Calculated properties

Q: What does PBEsol+DMFT give for HfCoP in P-6m2?
A: The Sommerfeld coefficient γ is 4.596 mJ/(mol K²).